Computed values

When ScCl3·6H2O [P21/c] is calculated with r²SCAN+rVV10, the energy above hull (E_hull) is 0.0 meV/atom, the cohesive energy Ec is 3.79 eV atom⁻¹ and the ρ is 1.78 g/cc.

When KVH2Cl8 [P-1] is calculated with r²SCAN+rVV10, the energy above hull (E_hull) is 36 meV/atom, the cohesive energy Ec is 2.97 eV atom⁻¹ and the ρ is 2.17 g/cc.